First-principles data

Au2 B2 C1 U1 (I4/mmm) by r²SCAN → net moment 0.00 μB/formula unit
Al8 Li1 Mn2 (Cm) by r²SCAN → magnetic moment per formula unit 0.00 μB
MnFeCo2 (P4/mmm) by GGA-PBE → total magnetic moment per formula unit 8.89 μB
Cr1 F6 Rb3 (Fm-3m) by r2SCAN+U → net magnetic moment 3.0 μB per formula unit
K2TiS3 (C2/m) by GGA-PBE → total magnetic moment per formula unit 0.00 μB
Cu2 Li1 Ni1 (Cmmm) by r²SCAN → total magnetic moment 0.00 μB/formula unit
Fe3 Mn1 (R-3m) by r²SCAN (remark: another spin order may be lower) → magnetic moment 7.93 μB/formula unit
Co1 Ru3 (P63/mmc) by r²SCAN → total magnetic moment per formula unit 0.00 μB
Bi4 Ni1 S7 (C2/m) by r²SCAN → net magnetic moment 0.00 μB per formula unit
Gd2O3 (gadolinium oxide) (C2/m) by ωB97X (remark: other calculations of this phase find no net moment) → net moment per formula unit 14.0 μB
Ti2Ga3Al (Cmmm) by r²SCAN → magnetic moment 0.00 μB per formula unit
K2Pt(CN)4 (potassium tetracyanoplatinate(II)) (Pccn) by HSE → magnetic moment per formula unit 0.00 μB
Ba3 Rh4 Sn4 (I-43m) by GGA-PBE → total spin moment 0.00 μB per formula unit
CaSm2BeO5 (Pmc21) by HSE (remark: 4f moments left out) → total spin moment 0.00 μB/formula unit
Ba1 K2 O12 Pu3 (P-1) by r2SCAN+U → net magnetic moment per formula unit 2.00 μB
Sr3SnOS4 (Cm) by r²SCAN → magnetic moment 0.00 μB per formula unit
half-Heusler titanium cobalt antimonide (F-43m) by PBE0 → magnetic moment 0.00 μB per formula unit
Ag1 Cl8 Li6 (Fm-3m) by r²SCAN → total magnetic moment per formula unit 1.00 μB
Sm2Tc3Ga (P63/mmc) by GGA-PBEsol (remark: 4f moments left out) → total spin moment 0.00 μB per formula unit
Cu3 Sb1 Te4 (I-42m) by HSE → magnetic moment per formula unit 0.00 μB
Na1 O6 Os2 (P21/m) by r²SCAN (remark: the magnetic order is undecided) → net moment 0.00 μB/formula unit
MnBiO3 (Pm-3m) by LDA (VWN) (remark: another spin order may be lower) → net moment 3.58 μB/formula unit
Cl2 H4 Mn1 O2 (C2/m) by LDA+U (remark: not the ground state) → total magnetic moment per formula unit 5.00 μB
Co3 Cu3 O12 Te2 (I213) by r2SCAN+U → magnetic moment per formula unit 3.0 μB
Bi8 Ga16 S31 W1 (P1) by r2SCANh → total spin moment 4.00 μB/formula unit
Pt2 Sc1 Ti1 (Fm-3m) by GGA-PBE → net moment 0.00 μB/formula unit
SbF3 (R3m) by r2SCAN+rVV10 → magnetic moment 0.00 μB/formula unit
Ce4 Mg1 O12 Ti3 (P-1) by r2SCAN+U → total magnetic moment per formula unit 6.0 μB
o-zirconium(IV) nitride by r2SCAN+D4 → total magnetic moment 0.00 μB per formula unit
HgFeRh4Al2 (P4/mmm) by GGA-PBEsol (remark: another spin order may be lower) → net moment per formula unit 4.42 μB
1T'-tantalum ditelluride (C2/m) by r2SCAN+rVV10 → magnetic moment 0.00 μB/formula unit
Ba7 Cs1 Ir12 O38 (R3) by r²SCAN → net moment 0.00 μB/formula unit